{"formula": "ordered In0.5Ga0.5N", "sg": "Pmc2_1, No. 26", "case": "substitutional germanium impurity at the gallium site", "xc": "a hydrogen-like model (on r2SCAN's band mass)", "remark": "a hydrogen-like estimate", "depth of the defect donor level from the conduction band edge (HSE06 hybrid functional) [eV]": 0.01, "HSE06 depth of the defect's deepest level from the nearer band edge [eV]": 0.01}
{"formula": "CuI", "sg": "Pnma, No. 62", "case": "interstitial hydrogen", "xc": "the study of a defect in HSE06 (with r2SCAN's lattice and size correction)", "depth of the defect donor level from the conduction band edge (HSE06 hybrid functional) [eV]": 2.43, "defect acceptor ionization energy EA − EV calculated with HSE06 [eV]": 1.01, "HSE06 depth of the defect's deepest level from the nearer band edge [eV]": 1.01, "HSE06 defect formation energy of interstitial hydrogen in the +1 charge state (Fermi level at the VBM, H2 gas reservoir) [eV]": 1.94}